Simulation summary

According to DFT (r2SCAN), hexagonal NiCoP has a formation energy of -0.51 eV per atom.
According to DFT (r2SCAN), MoNa$_8$K$_7$C$_{16}$ in Pm has a formation energy of 0.23 eV per atom.
According to AM05, Pb$_2$ZnS$_3$ in Immm (remark: doubtful: it includes the strain energy of another functional's geometry) has a formation energy of -0.41 eV per atom.
According to DFT (r2SCAN), Mg2ZnSe2S in Cmc21 has a formation energy of -1.31 eV per atom.
At the MACE-MPA-0 (machine-learned potential) level, Sc$_2$MgTe$_4$ in Ama2 shows a formation energy of -0.93 eV per atom.
According to DFT (r2SCAN), ScIrPtGa in Pmmm has a formation energy of -0.93 eV per atom.
According to DFT (r2SCAN), AlCaBaF$_7$ in P2/c has a formation energy of -4.13 eV per atom.
At the PET-OMat-S (machine-learned potential) level, TiSi$_3$C$_4$ in P-4m2 shows a formation energy of -0.15 eV per atom.
At the PET-OMat-S (machine-learned potential) level, V6NiPt in Pm-3 shows a formation energy of -0.29 eV per atom.
According to r2SCAN+rVV10, La3HfBi5 in P63/mcm has a formation energy of -0.99 eV per atom.
According to PET-OMat-S (machine-learned potential), GaIn$_3$Ni$_2$Fe$_8$ in Pm has a formation energy of 0.03 eV per atom.
At the DFT (r2SCAN) level, Ga$_4$MgY in Immm shows a formation energy of -0.43 eV per atom.